{"compound": "nickel zinc silicide Ni₈Zn₃Si₁₃", "space_group": "F4̄3m", "method": "DFT-r2SCAN", "conventional cell volume (Z = 4) [Å³]": 1261}
{"compound": "C40 TaSi₂", "space_group": "P6₄22", "method": "r²SCAN0", "conventional cell volume (9 atoms) [Å³]": 127.8}
{"compound": "rutile TiO2", "space_group": "P42/mnm", "method": "DFT-PBE", "conventional cell volume (Z = 2) [Å³]": 64.08}
{"compound": "V-Mo-W compound V₄Mo₃W", "space_group": "Fmmm", "method": "DFT-PBEsol", "conventional cell volume [Å³]": 453.2, "number of atoms in the cell": 32}
{"compound": "Sc₂In₂AlGaN₆", "space_group": "Pm", "method": "MACE-MPA-0+D3(BJ) (machine-learned potential)", "conventional cell volume [Å³]": 130.7, "number of formula units Z": 1}
{"compound": "indium aluminum arsenide In₅AlAs₆", "space_group": "Pmm2", "method": "PET-OMAD-S (machine-learned potential)", "conventional cell volume (12 atoms) [Å³]": 327.4, "volume per atom [Å³]": 27.28}
{"compound": "cadmium gallium oxide CdGa₂O₄", "space_group": "R3m", "method": "DFT-PBEsol", "conventional cell volume (hexagonal axes, 42 atoms) [Å³]": 501.2}
{"compound": "gallium hafnium oxide Ga₂HfO₃", "space_group": "P2₁/c", "method": "DFT-r2SCAN", "conventional cell volume [Å³]": 1006, "number of atoms in the cell": 72}
{"compound": "BaSrZrTaO₆", "space_group": "P4₂/mmc", "method": "r²SCAN+D3(BJ)-ATM", "conventional cell volume (20 atoms) [Å³]": 277.9, "volume per atom [Å³]": 13.89}
{"compound": "hexagonal V₂N", "method": "DFT-PBEsol", "conventional cell volume (Z = 3) [Å³]": 91.48}
{"compound": "rubidium titanium oxide Rb₂TiO₃", "space_group": "Cmce", "method": "DFT-HSE06", "conventional cell volume [Å³]": 972.5, "number of atoms in the cell": 48}
{"compound": "Be", "space_group": "P6₃/mmc", "method": "DFT-r2SCAN", "conventional cell volume [Å³]": 15.82, "number of atoms in the cell": 2, "volume per atom [Å³]": 7.912}
{"compound": "strontium aluminum silicide SrAl₂Si₂", "space_group": "P3̄m1", "method": "DFT-PBE", "conventional cell volume (5 atoms) [Å³]": 114.3, "volume per atom [Å³]": 22.86}
{"compound": "Li2NbBiO6", "space_group": "R-3", "method": "AM05", "conventional cell volume (hexagonal axes) [Å³]": 348.6, "number of formula units Z": 3}
{"compound": "Sr₆Ca₂N₄Se", "space_group": "R3m", "method": "r²SCAN+D4", "conventional cell volume (hexagonal axes, Z = 3) [Å³]": 1035}
{"compound": "palladium hafnium oxide Pd₂HfO₅", "space_group": "Imm2", "method": "DFT-r2SCAN", "conventional cell volume (Z = 4) [Å³]": 409.0}
{"compound": "Tl₄GeSe₄", "space_group": "C2/c", "method": "r²SCAN+rVV10", "conventional cell volume (72 atoms) [Å³]": 2105}
{"compound": "indium gallium phosphide In₂GaP₃", "space_group": "I4̄m2", "method": "SevenNet-0 (machine-learned potential)", "conventional cell volume [Å³]": 293.2, "number of formula units Z": 2}
{"compound": "manganese aluminum tin germanide Mn₄AlSnGe", "space_group": "I4/mmm", "method": "DFT-r2SCAN", "conventional cell volume (28 atoms) [Å³]": 437.9}
{"compound": "half-Heusler NbRuSb", "space_group": "F-43m", "method": "MACE-MPA-0 (machine-learned potential)", "conventional cell volume [Å³]": 236.2, "number of atoms in the cell": 12}
{"compound": "MgCdZn2Te4", "space_group": "Pmm2", "method": "DFT-r2SCAN", "conventional cell volume [Å³]": 251.4, "number of formula units Z": 1, "volume per atom [Å³]": 31.43}
{"compound": "rubidium iridium oxide Rb₄IrO₄", "space_group": "C2/m", "method": "DFT-HSE06", "conventional cell volume [Å³]": 394.5, "number of formula units Z": 2}
{"compound": "Ge2Au2Te5", "space_group": "P-3m1", "method": "DFT (LDA)", "conventional cell volume (Z = 1) [Å³]": 217.3}
{"compound": "ScPt5B", "space_group": "P4/mmm", "method": "DFT-r2SCAN", "conventional cell volume [Å³]": 101.7, "number of formula units Z": 1, "volume per atom [Å³]": 14.53}